Calculated properties

Q: What does PBEsol+DMFT give for a (110) film of Fe-Cu-Al compound Fe2CuAl3 (thickness ≈ 8 Å, Ag substituted for the outermost Cu)?
A: The highest long-lived on-site d-electron moment in the paramagnetic (PM) phase is 1.248 μ_B, the largest equal-time local magnetic moment of any d shell is 2.008 μ_B and the quasiparticle mass renormalization is 2.235.

Task: estimate the r2SCAN result for rhombohedral copper indium chromium sulfide (CuInCr4S8) in #160.
Answer: density 4.12 g/cm^3

Task: estimate the r2SCAN+rVV10 result for orthorhombic C10H10N4 in #18.
Answer: energy above the hull (EAH) 205 meV per atom, E_coh per atom 4.99 eV atom⁻¹ and density 1.48 g/cm^3

Q: What does GW (G₀W₀@r2SCAN) give for monoclinic yttrium iridium oxide (Y5Ir2O12) in #12?
A: The Z_VBM is 0.68 and the quasiparticle renormalization factor Z at the CBM is 0.68.

Task: estimate the r2SCAN result for SrRh3Si2 in P6/mmm.
Answer: 4d-projected electron count per Rh site in the occupied bands 8.5, Rh 4d-band center vs. E_F (occupied states) -2.80 eV, 3p-projected electron count per Si site in the occupied bands 2.7 and Si 3p-band center vs. E_F (occupied states) -4.01 eV

Task: estimate the MACE-MPA-0 (machine-learned potential) result for the (110) surface plane of tetragonal Y-Ag-Cu compound Y3AgCu2 in #123 (d_slab = 9.8 Å).
Answer: E_surf 0.94 J m⁻²

Task: estimate the PBEsol result for Mg4ZnO5 in Immm (-3% biaxial strain in the (010) plane).
Answer: volume per atom 9.1 Å^3/atom

Q: What does r2SCAN give for tetragonal Ni4BP in #123?
A: The B quadrupolar coupling constant C_Q (absolute value) is 0.190 MHz, the frequency of the uppermost B NQR line is 0.095 MHz, the principal component of the electric field gradient at the phosphorus site is -0.37 ×10²¹ V/m² and the phosphorus electric field gradient (EFG) asymmetry parameter is 0.00.

Q: What does r2SCAN with HSE06 band edges give for v_O in orthorhombic CaZr2TeO8 in #65 (most favourable growth environment for this defect, position 4i, (x, y, z) = (0, 0.32, 0))?
A: The energy of formation for net charge +2 with the electron chemical potential at the VBM is -2.04 eV and the energy of formation for net charge 0 with the electron chemical potential at the VBM is 3.95 eV.

Task: estimate the r2SCAN+rVV10 result for FePt(001) [P4/mmm]/LaCuOS(001) [P4/nmm] (remark: this method failed a lab check: work of separation).
Answer: W_sep 2.63 J m⁻²

Task: estimate the r2SCAN+rVV10 with HSE06 band edges result for Er_Sb in orthorhombic diantimony triselenide in #62 (4c site (0.03, 0.25, 0.24), most favorable growth conditions for this defect) (remark: The perfect crystal gains by a distortion that a defect or a carrier set off in another calculation, so it is probably unstable at 0 K, and these numbers are for the undistorted form).
Answer: defect formation energy E^f for a mid-gap Fermi level 1.06 eV

Q: What does r2SCAN with HSE06 band edges give for Si on Ga's site in Ba2Ga6O11 in Pnnm (site 8h at 0.11 0.29 0.21, in the growth that favours it most)?
A: The energy of formation for net charge +1 with the electron chemical potential at the VBM is -3.04 eV and the energy of formation for net charge 0 with the electron chemical potential at the VBM is 1.47 eV.

Q: What does r2SCAN give for quadruple perovskite NaCu3V4O12?
A: The K_0 is 238 GPa.

Q: What does r2SCAN give for orthorhombic cobalt digermanide in #64 (for T = 600 K) (remark: metallic, and in good metals electrons carry most of the heat; by r2SCAN, their part is 40 W/(m K) at 300 K; the lattice part leaves out scattering by electrons, so may be too high)?
A: The κ_ph ∥ a is 2.5 W m-1 K-1, the lattice thermal conductivity along [010] is 3.5 W m-1 K-1 and the κ_L along c is 3.5 W m-1 K-1.

Task: estimate the r2SCAN result for PdAuSb4 in P21/c.
Answer: volume-normalised absorption cross-section of a small spherical particle in water over 400–700 nm 9.6 μm²/μm³ and volume-normalised absorption cross-section of a small spherical particle in water over 700–1350 nm 3.1 μm²/μm³

Q: What does r2SCAN give for trigonal calcium platinum boride (CaPt6B4) in #164?
A: The colour parameter L* is 72, the CIE a* is 5, the b* (CIELAB color) is 6 and the CIELAB chroma C* is 8.

Task: estimate the r2SCAN result for tetragonal Ca-Zn-Ga-Al compound Ca2Zn4GaAl3 in #115.
Answer: R at λ = 450 nm 53 %, R at λ = 550 nm 60 %, R at λ = 633 nm 55 % and R at λ = 650 nm 54 %

Q: What does BLYP give for orthorhombic iron oxide (Fe4O5) in #63?
A: The spin moment per Fe atom is 3.41 μ_B and the spin moment per O atom is 0.16 μ_B.

Q: What does r2SCAN0 give for tetragonal cesium potassium sodium sulfide (CsKNa2S2) in #99?
A: The theoretical band-gap energy is 4.33 eV.

Task: estimate the r2SCAN result for ZrMn6GaGe5 in P-6m2.
Answer: 4d-projected electron count per Zr site in the occupied bands 3.2, Zr 4d-band center vs. E_F (occupied states) -2.39 eV, 3d-projected electron count per Mn site in the occupied bands 5.9, Mn 3d-band center vs. E_F (occupied states) -2.05 eV, 4s-projected electron count per Ga site in the occupied bands 1.2 and Ga 4s-band center vs. E_F (occupied states) -7.03 eV

Task: estimate the r2SCAN result for orthorhombic TiGe3O8 in #65.
Answer: density 5.68 g/cm^3, energy relative to the most stable decomposition products 30 meV per atom and E_coh per atom 5.42 eV atom⁻¹

Q: What does r2SCAN give for tetragonal perovskite TiSnO3 in #99?
A: The theoretical direct gap E_g^dir is 2.36 eV.

Task: estimate the HSE03 result for the (11-20) surface plane of trigonal strontium nickel copper silicide (Sr2NiCu3Si2) in #156 (d_slab = 8.1 Å).
Answer: electronic DOS in a window of about ±0.2 eV centered on the Fermi energy 0.360 states/eV per atom

Q: What does r2SCAN and r2SCAN+rVV10 give for orthorhombic magnesium mercury sulfide (MgHg2S3) in #36?
A: The electronic dielectric constant is 6.28, the ionic dielectric constant ε_ion is 6.82, the index of refraction (n) is 2.51, the birefringence is 0.027, the R (below E_g) is 0.185 and the high-frequency polarizability α_∞ is 22.4 Å³ per formula unit.

Q: What does r2SCAN give for hexagonal zirconium germanide (Zr2Ge) in #189?
A: The mean on-site force constant Φ_ii of Zr is 159 N/m and the mean on-site force constant Φ_ii of Ge is 146 N/m.

Q: What does HSE06 + spin-orbit coupling give for holes in triclinic silver zinc gallium sulfide (AgZn3GaS5) in #1?
A: The maximum S²σ/τ at room temperature is 7.5 ×10¹⁰ W/(m K² s), the maximum S²σ/τ at 600 K is 19 ×10¹⁰ W/(m K² s) and the maximum S²σ/τ at 900 K is 25 ×10¹⁰ W/(m K² s).

Task: estimate the Eliashberg theory (on r2SCAN's linear response, with PBEsol's spin-orbit correction) result for hexagonal Lu-Ag-Sn compound LuAgSn in #189.
Answer: r2SCAN electronic specific heat coefficient γ, including any spin-orbit correction 0.99 mJ/(mol K²), anisotropic Migdal–Eliashberg critical temperature T_c (r²SCAN, SOC-corrected where applicable) 0.0 K, electron-phonon coupling strength 0.12, r2SCAN superconducting transition temperature from isotropic Eliashberg theory including any spin-orbit correction 0.0 K, λ⟨ω²⟩ (r2SCAN, with any SOC correction) 18 meV² and logarithmic average phonon frequency ω_log 9.8 meV

Q: What does r2SCAN+rVV10 give for orthorhombic indium aluminum telluride (InAl4Te7) in #31?
A: The elastic modulus c11 is 42.1 GPa, the elastic modulus c12 is 12.4 GPa, the elastic modulus c13 is 7.3 GPa, the elastic modulus c22 is 44.3 GPa, the elastic modulus c23 is 2.6 GPa and the elastic modulus c33 is 45.6 GPa.

Q: What does r2SCAN give for orthorhombic Hf-Mo-Mn compound HfMoMn in #74?
A: The N(E_F) is 0.61 per eV per atom.

Task: estimate the r2SCAN result for tetragonal YbClF in #129.
Answer: electron DOS effective mass 0.63 m₀, effective DOS N_c (T = 300 K) 1.3e+19 cm^-3, splitting between the lowest and second-lowest conduction bands 0.33 eV and valence-band separation E_v1 − E_v2 0.00 eV

Q: What does r2SCAN give for N_O–Zn_Cu in cuprite (red copper oxide)?
A: The lowest obtained energy ΔE_min at 3.52 Å defect spacing and charge 0, measured from the closest-pair configuration is -0.08 eV.

Task: estimate the r2SCAN+rVV10 result for tetragonal BaSr2CaSb2O in #107 (for T = 300 K).
Answer: κ_L 2.2 W m-1 K-1, isotopically pure κ_ph 2.2 W m-1 K-1, lattice thermal conductivity at a crystallite size of 100 nm 1.6 W m-1 K-1, lattice thermal diffusivity 1.7 mm²/s, C_V 1.28 MJ/(m³ K) and heat-capacity-weighted anharmonic linewidth (% of frequency) 2.0